YBiO3 (R-3)
functional: MACE-MPA-0 (machine-learned potential)
cell volume (hexagonal axes, Z = 6): 484.1 Å³

monoclinic double perovskite Ba₂NdNbO₆ (C2/m, No. 12)
functional: SevenNet-0 (machine-learned potential)
cell volume (Z = 2): 327.5 Å³

SrAg₂Si₂ (I4/mmm, No. 139)
functional: optB88-vdW
cell volume (Z = 2): 207.5 Å³
volume per atom: 20.75 Å³

Bi₄S₄Br₂ICl (Fmm2, No. 42)
functional: rev-vdW-DF2
cell volume (48 atoms): 1554 Å³

SrLaZnNbO₆ (F4̄3m, No. 216)
functional: PBE
cell volume: 523.5 Å³
number of formula units Z: 4

CrCu₇ (Fm3̄m, No. 225)
functional: r2SCAN+rVV10
cell volume: 377.6 Å³
number of formula units Z: 4
volume per atom: 11.80 Å³

BeZn₃Se₃Te (R3m, No. 160)
functional: HSE06
cell volume (hexagonal axes): 553.4 Å³
number of atoms in the cell: 24

Be₄PoTe₃ (R3m, No. 160)
functional: r2SCAN+rVV10
cell volume (hexagonal axes, Z = 3): 553.4 Å³

Rh₃Bi₂S₂ (R3̄m, No. 166)
functional: r2SCAN
cell volume (hexagonal axes, 21 atoms): 405.3 Å³

B2 NiAl
functional: optB88-vdW
cell volume: 24.56 Å³
number of atoms in the cell: 2
volume per atom: 12.28 Å³

Sc₄Ti₃ReN₈ (R3̄m, No. 166)
functional: r2SCAN
cell volume (hexagonal axes, 48 atoms): 493.4 Å³

SnBe₃S₃Se (Pmm2, No. 25)
functional: mBEEF
cell volume: 148.4 Å³
number of formula units Z: 1